Computed values

Calculations on CrMnSnO6 [P42nm] with PBE+U yield a unit cell volume (18 atoms) of 193.5 Å³.
With LDA, we obtain for Pt5Si4 [P21/m] a cell volume of 267.1 Å³ and a number of atoms in the cell of 18.
Calculations on Th2Y3P4 [No. 164] with r²SCAN+rVV10 yield a unit-cell volume of 224.3 Å³ and a number of formula units Z of 1.
Calculations on Ba2B6O13H4 [No. 4] with revPBE yield a unit cell volume (Z = 2) of 538.0 Å³.
Calculations on GeSi3C4 [No. 38] with PET-MAD-S 1.6 (machine-learned potential) yield a cell volume V of 171.8 Å³ and a number of formula units Z of 2.
Calculations on GeSiO4 [No. 65] with PET-OMAD-S (machine-learned potential) yield a cell volume V of 103.4 Å³ and a number of formula units Z of 2.
Calculations on AlHF2 [C2] with r²SCAN+rVV10 yield a volume of the unit cell of 316.8 Å³ and a number of atoms in the cell of 32.
Calculations on RhLiS2 [No. 166] with PBEsol yield a cell volume V (hexagonal axes) of 187.2 Å³ and a number of formula units Z of 3.
With AM05, we obtain for Ga4C3 [No. 166] a unit-cell volume (hexagonal axes) of 260.3 Å³ and a number of atoms in the cell of 21.
With HSE06, we obtain for Al3Pt2Ru2Ti [No. 99] a cell volume (Z = 1) of 112.0 Å³ and a volume per atom of 14.00 Å³.
With r²SCAN, we obtain for germanium(IV) oxide [No. 5] a cell volume V of 388.6 Å³, a number of formula units Z of 8 and a volume per atom of 16.19 Å³.
Calculations on alpha-sodium vanadium trioxide with PBEsol yield a unit cell volume of 563.5 Å³, a number of formula units Z of 8 and a volume per atom of 14.09 Å³.